{"formula": "AuVF6", "sg": "R-3", "xc": "PBEsol+U", "volume of the conventional unit cell (hexagonal axes, 24 atoms) [Å³]": 312.5}
{"formula": "Nb5Pb", "sg": "P2/m", "xc": "PET-OMat-S (machine-learned potential)", "volume of the conventional unit cell [Å³]": 115.0, "number of formula units Z": 1, "volume per atom [Å³]": 19.17}